KCu2MoBr8 (No. 2) | r²SCAN+U+rVV10 | formation energy relative to the convex hull 43 meV atom⁻¹ | density 4.22 g/cc
Cs2KCuF6 double perovskite | r2SCAN | formation energy relative to the convex hull 0.0 meV atom⁻¹ | E_coh 3.74 eV/atom | density 4.47 g/cc
SrTiO3 (R-3c) | r2SCAN | formation energy relative to the convex hull 0.0 meV atom⁻¹ | E_coh 6.45 eV/atom | density 5.11 g/cc [lab value: SrTiO3 (Pm-3m): density 5.12 g/cm³ (293 K)]
BiMgTaO5 (No. 14) | r2SCAN | formation energy relative to the convex hull 90 meV atom⁻¹ | E_coh 5.75 eV/atom | density 6.80 g/cc | ΔE_f with SOC -2.418 eV/atom
Tc3Se4Cl (No. 2) | r²SCAN+rVV10 | formation energy relative to the convex hull 0.0 meV atom⁻¹ | E_coh 4.71 eV/atom | density 6.12 g/cc
NaLi2AlH6 (R3) | r2SCAN | formation energy relative to the convex hull 21 meV atom⁻¹ | E_coh 2.48 eV/atom | density 1.23 g/cc
CsCrVI6 (No. 149) | r²SCAN+U+rVV10 | formation energy relative to the convex hull 66 meV atom⁻¹ | density 4.27 g/cc | ΔE_f with SOC -0.844 eV/atom
Sr2YCu2CrO8 (P4/mmm) | r²SCAN+U | formation energy relative to the convex hull 71 meV atom⁻¹ | density 5.81 g/cc